When Ga₂NAs (P3m1, No. 156) is calculated with DFT (PBE), the volume of the unit cell is 138.9 Å³ and the number of formula units Z is 2. We ran DFT (r2SCAN) on Nb2NiAs (P21/m) and found that its cell volume is 122.8 Å³, its number of formula units Z is 2 and its volume per atom is 15.35 Å³. When NaLiUF₆ (P4₂nm, No. 102) is calculated with r2SCAN+U, the cell volume is 255.4 Å³ and the number of atoms in the cell is 18. We ran DFT (PBEsol) on SnGeSiCO₈ (Imm2, No. 44) and found that its volume of the unit cell (Z = 2) is 282.6 Å³. We ran DFT (PBEsol) on RuFeCoGa (P4/nmm, No. 129) and found that its volume of the unit cell is 96.77 Å³ and its number of formula units Z is 2. We ran PET-MAD-S 1.6 (machine-learned potential) on Fr2ZnCdI6 (P-3m1) and found that its volume of the conventional unit cell is 416.2 Å³ and its number of formula units Z is 1. We ran DFT (r2SCAN) on TiMoPt₂ (Cmcm, No. 63) and found that its cell volume V (Z = 4) is 243.5 Å³. We ran PET-OMAD-S (machine-learned potential) on Au3In (Pm-3m) and found that its unit cell volume is 71.77 Å³ and its number of formula units Z is 1. We ran r2SCAN+SOC on Cu₂In₃ (P3̄m1, No. 164) and found that its unit cell volume is 96.12 Å³, its number of atoms in the cell is 5 and its volume per atom is 19.22 Å³. When KMgRhH₆ (F4̄3m, No. 216) is calculated with DFT (r2SCAN), the cell volume V is 374.5 Å³ and the number of formula units Z is 4. When Bi₂RhSe₄Br (C2/m, No. 12) is calculated with r2SCAN+rVV10, the cell volume (16 atoms) is 410.6 Å³ and the volume per atom is 25.66 Å³. When cubic perovskite CaHfO₃ (Pm3̄m, No. 221) is calculated with PET-OMat-S+D3(BJ) (machine-learned potential), the unit cell volume (5 atoms) is 67.90 Å³. When Li₂CdSnS₄ (Pmn2₁, No. 31) is calculated with SevenNet-0 (machine-learned potential), the cell volume V is 375.4 Å³ and the number of atoms in the cell is 16. When Ti2InN (P63/mmc) is calculated with AM05, the unit cell volume is 112.9 Å³, the number of atoms in the cell is 8 and the volume per atom is 14.11 Å³. When HfSi (Cmcm, No. 63) is calculated with DFT (PBEsol), the volume of the unit cell is 133.2 Å³ and the number of atoms in the cell is 8. When Zr₅Nb₂ (I4/mmm, No. 139) is calculated with DFT (r2SCAN), the volume of the unit cell is 304.9 Å³ and the number of formula units Z is 2. We ran DFT (PBEsol) on Hg2Cd2SeTe3 (Fmm2) and found that its unit-cell volume is 1053 Å³, its number of formula units Z is 4 and its volume per atom is 32.91 Å³. When Zr₄CuGa (I422, No. 97) is calculated with SG4, the cell volume V is 229.1 Å³, the number of formula units Z is 2 and the volume per atom is 19.10 Å³. We ran DFT (PBEsol) on CdSO₄ (I4̄, No. 82) and found that its unit cell volume is 213.1 Å³ and its number of formula units Z is 2. We ran PET-OMAD-S (machine-learned potential) on V₂O₅ (Pbam, No. 55) and found that its cell volume (14 atoms) is 195.4 Å³. We ran HSE03 on Cu₃Mg (Pm3̄m, No. 221) and found that its unit cell volume is 54.07 Å³, its number of atoms in the cell is 4 and its volume per atom is 13.52 Å³. We ran SevenNet-l3i5 (machine-learned potential) on SrPbTa2O7 (C2) and found that its unit cell volume (22 atoms) is 407.6 Å³ and its volume per atom is 18.53 Å³. We ran r2SCAN+SOC on Li2CuAs (P63/mmc) and found that its unit cell volume is 118.3 Å³ and its number of formula units Z is 2. When Ti₃Te₄ (C2/m, No. 12) is calculated with DFT-LDA, the unit cell volume (Z = 2) is 316.9 Å³.